First-principles data

Na₃Ga(HPO₄)(PO₄)(OH) (C2/m) | r2SCAN meta-GGA | G-modulus: 32 GPa | elastic modulus (E): 83 GPa
Zr₂CO₆ (P-1) | r²SCAN+rVV10 | mean atomic volume: 12.4 Å³ per atom
C₁₂H₁₈N₂O₄ (P2₁) | r²SCAN+rVV10 | electron mass parallel to the b-axis: 13 m₀ | conduction-band effective mass along a: 28 m₀
ZnNi₂O₄ (I4₁/a) | r²SCAN+U | hole effective mass in the ab plane: 1.8 m₀ | hole effective mass along [001]: 1.7 m₀